Computed values

PuOs2 (space group Fd-3m) by r2SCAN meta-GGA => energy above the ground-state hull 44 meV/atom, E_coh per atom 6.64 eV/atom, Fermi-level density of states 1.88 per eV per atom, γ_band 13.32 mJ/(mol K²), D_calc 19.17 g cm⁻³, E_form (SOC) -0.225 eV/atom [experiment: PuOs2 (MgZn2 type, P63/mmc): density 19.2 g/cm³ (X-ray)]
NbPd6Sb (space group P4/mmm, no. 123) by r2SCAN meta-GGA => energy above the ground-state hull 50 meV/atom, E_coh per atom 4.58 eV/atom, Fermi-level density of states 0.60 per eV per atom, γ_band 11.44 mJ/(mol K²), D_calc 11.19 g cm⁻³, E_form (SOC) -0.383 eV/atom
Y6Pt2In (space group Immm) by r2SCAN meta-GGA => energy above the ground-state hull 22 meV/atom, E_coh per atom 5.09 eV/atom, Fermi-level density of states 0.74 per eV per atom, γ_band 15.75 mJ/(mol K²), D_calc 7.11 g cm⁻³, E_form (SOC) -0.816 eV/atom
SrCaRhZn (space group R3m, no. 160) by r2SCAN+rVV10 => energy above the ground-state hull 30 meV/atom, E_coh per atom 3.26 eV/atom, Fermi-level density of states 0.75 per eV per atom, γ_band 7.08 mJ/(mol K²), D_calc 4.15 g cm⁻³
Pd8Ga2Te (space group C2/m) by r2SCAN meta-GGA => energy above the ground-state hull 16 meV/atom, E_coh per atom 4.15 eV/atom, Fermi-level density of states 0.43 per eV per atom, γ_band 11.2 mJ/(mol K²), D_calc 10.69 g cm⁻³, E_form (SOC) -0.441 eV/atom
ScMg2Pd3 (space group P4/mmm, no. 123) by r2SCAN meta-GGA => energy above the ground-state hull 3 meV/atom, E_coh per atom 4.08 eV/atom, Fermi-level density of states 0.46 per eV per atom, γ_band 6.54 mJ/(mol K²), D_calc 6.93 g cm⁻³
MnV2S6 (space group C2/m, no. 12) by r2SCAN+rVV10 => energy above the ground-state hull 22 meV/atom, E_coh per atom 4.49 eV/atom, Fermi-level density of states 0.15 per eV per atom, γ_band 3.15 mJ/(mol K²), D_calc 3.53 g cm⁻³
Ba3Au3In8 (space group Immm, no. 71) by r2SCAN meta-GGA => energy above the ground-state hull 83 meV/atom, E_coh per atom 3.09 eV/atom, Fermi-level density of states 0.42 per eV per atom, γ_band 13.9 mJ/(mol K²), D_calc 8.14 g cm⁻³, E_form (SOC) -0.550 eV/atom
Zr2MnRh (space group P4/mmm) by r2SCAN meta-GGA => energy above the ground-state hull 108 meV/atom, E_coh per atom 5.41 eV/atom, Fermi-level density of states 0.92 per eV per atom, γ_band 8.64 mJ/(mol K²), D_calc 7.92 g cm⁻³
Ba2Cu2SbO6 (space group C2/m, no. 12) by r2SCAN meta-GGA => energy above the ground-state hull 65 meV/atom, E_coh per atom 4.70 eV/atom, Fermi-level density of states 0.38 per eV per atom, γ_band 9.8 mJ/(mol K²), D_calc 6.37 g cm⁻³, E_form (SOC) -1.836 eV/atom
Sr2Ir2InSi (space group P4mm, no. 99) by r2SCAN meta-GGA => energy above the ground-state hull 71 meV/atom, E_coh per atom 4.76 eV/atom, Fermi-level density of states 0.46 per eV per atom, γ_band 6.42 mJ/(mol K²), D_calc 7.99 g cm⁻³, E_form (SOC) -0.595 eV/atom
LaNi3 (space group R-3m, no. 166) by r2SCAN meta-GGA => energy above the ground-state hull 7 meV/atom, E_coh per atom 4.73 eV/atom, Fermi-level density of states 0.97 per eV per atom, γ_band 9.12 mJ/(mol K²), D_calc 8.70 g cm⁻³
Ca5Pd2Sb (space group I4/mcm, no. 140) by r2SCAN meta-GGA => energy above the ground-state hull 24 meV/atom, E_coh per atom 3.41 eV/atom, Fermi-level density of states 0.46 per eV per atom, γ_band 8.72 mJ/(mol K²), D_calc 3.98 g cm⁻³, E_form (SOC) -0.766 eV/atom
MgAu5Ga (space group P4/mmm, no. 123) by r2SCAN meta-GGA => energy above the ground-state hull 21 meV/atom, E_coh per atom 3.38 eV/atom, Fermi-level density of states 0.30 per eV per atom, γ_band 4.90 mJ/(mol K²), D_calc 14.29 g cm⁻³, E_form (SOC) -0.288 eV/atom
Y3Ir8In (space group R3m, no. 160) by r2SCAN meta-GGA => energy above the ground-state hull 32 meV/atom, E_coh per atom 6.64 eV/atom, Fermi-level density of states 0.95 per eV per atom, γ_band 26.9 mJ/(mol K²), D_calc 15.05 g cm⁻³, E_form (SOC) -0.669 eV/atom
TaMoIrPt (space group Pmmm, no. 47) by r2SCAN meta-GGA => energy above the ground-state hull 25 meV/atom, E_coh per atom 7.15 eV/atom, Fermi-level density of states 0.44 per eV per atom, γ_band 4.16 mJ/(mol K²), D_calc 17.9 g cm⁻³, E_form (SOC) -0.556 eV/atom
ZrMnIn5 (space group P4/mmm, no. 123) by r2SCAN meta-GGA => energy above the ground-state hull 46 meV/atom, E_coh per atom 3.16 eV/atom, Fermi-level density of states 0.32 per eV per atom, γ_band 5.25 mJ/(mol K²), D_calc 7.71 g cm⁻³
BaMgPdZn (space group R3m, no. 160) by r2SCAN meta-GGA => energy above the ground-state hull 25 meV/atom, E_coh per atom 2.77 eV/atom, Fermi-level density of states 0.61 per eV per atom, γ_band 5.76 mJ/(mol K²), D_calc 5.22 g cm⁻³
GdRuC2 (space group Cmcm, no. 63) by r2SCAN meta-GGA => energy above the ground-state hull 32 meV/atom, E_coh per atom 6.66 eV/atom, Fermi-level density of states 0.47 per eV per atom, γ_band 4.40 mJ/(mol K²), D_calc 8.89 g cm⁻³
Mg3Ag2Au4 (space group C2/c) by r2SCAN meta-GGA => energy above the ground-state hull 57 meV/atom, E_coh per atom 3.10 eV/atom, Fermi-level density of states 0.26 per eV per atom, γ_band 5.49 mJ/(mol K²), D_calc 11.31 g cm⁻³, E_form (SOC) -0.381 eV/atom
YSc2Mg8 (space group C2/m, no. 12) by r2SCAN meta-GGA => energy above the ground-state hull 49 meV/atom, E_coh per atom 2.36 eV/atom, Fermi-level density of states 0.67 per eV per atom, γ_band 17.3 mJ/(mol K²), D_calc 2.37 g cm⁻³
LaPd2Ga3 (space group P6/mmm, no. 191) by r2SCAN meta-GGA => energy above the ground-state hull 20 meV/atom, E_coh per atom 4.24 eV/atom, Fermi-level density of states 0.38 per eV per atom, γ_band 5.34 mJ/(mol K²), D_calc 8.46 g cm⁻³
FeCoGa2 (space group P4/mmm) by r2SCAN meta-GGA => energy above the ground-state hull 128 meV/atom, E_coh per atom 3.83 eV/atom, Fermi-level density of states 0.34 per eV per atom, γ_band 3.24 mJ/(mol K²), D_calc 8.75 g cm⁻³
La6CoIr2 (space group P2_1/c, no. 14) by r2SCAN meta-GGA => energy above the ground-state hull 56 meV/atom, E_coh per atom 5.16 eV/atom, Fermi-level density of states 1.04 per eV per atom, γ_band 22.05 mJ/(mol K²), D_calc 7.84 g cm⁻³, E_form (SOC) -0.417 eV/atom
Ti4In2BN (space group P-3m1) by r2SCAN meta-GGA => energy above the ground-state hull 67 meV/atom, E_coh per atom 5.15 eV/atom, Fermi-level density of states 0.53 per eV per atom, γ_band 9.92 mJ/(mol K²), D_calc 6.07 g cm⁻³
NiRhTe4 (space group C2/m, no. 12) by r2SCAN+rVV10 => energy above the ground-state hull 9 meV/atom, E_coh per atom 3.81 eV/atom, Fermi-level density of states 0.37 per eV per atom, γ_band 5.16 mJ/(mol K²), D_calc 7.92 g cm⁻³, E_form (SOC) -0.351 eV/atom
Sr2Sb (space group I4/mmm, no. 139) by r2SCAN+rVV10 => energy above the ground-state hull 30 meV/atom, E_coh per atom 3.29 eV/atom, Fermi-level density of states 0.27 per eV per atom, γ_band 1.95 mJ/(mol K²), D_calc 4.43 g cm⁻³, E_form (SOC) -1.057 eV/atom
Ba3GaPu2O9 (space group P-3m1, no. 164) by r2SCAN meta-GGA => energy above the ground-state hull 29 meV/atom, E_coh per atom 5.76 eV/atom, Fermi-level density of states 0.21 per eV per atom, γ_band 7.3 mJ/(mol K²), D_calc 8.16 g cm⁻³, E_form (SOC) -3.066 eV/atom
Ba2ZnGa (space group P2_1/m, no. 11) by r2SCAN meta-GGA => energy above the ground-state hull 6 meV/atom, E_coh per atom 2.43 eV/atom, Fermi-level density of states 0.71 per eV per atom, γ_band 6.72 mJ/(mol K²), D_calc 4.94 g cm⁻³
Ba2Zn3Ga4Sn (space group P-4m2, no. 115) by r2SCAN meta-GGA => energy above the ground-state hull 64 meV/atom, E_coh per atom 2.72 eV/atom, Fermi-level density of states 0.38 per eV per atom, γ_band 8.9 mJ/(mol K²), D_calc 6.30 g cm⁻³, E_form (SOC) -0.406 eV/atom
HfTaIr (space group Pmmn, no. 59) by r2SCAN meta-GGA => energy above the ground-state hull 95 meV/atom, E_coh per atom 7.80 eV/atom, Fermi-level density of states 0.68 per eV per atom, γ_band 4.80 mJ/(mol K²), D_calc 16.83 g cm⁻³, E_form (SOC) -0.658 eV/atom
PdGeTe4 (space group Cmc2_1, no. 36) by r2SCAN+rVV10 => energy above the ground-state hull 47 meV/atom, E_coh per atom 3.24 eV/atom, Fermi-level density of states 0.33 per eV per atom, γ_band 4.62 mJ/(mol K²), D_calc 6.72 g cm⁻³, E_form (SOC) -0.147 eV/atom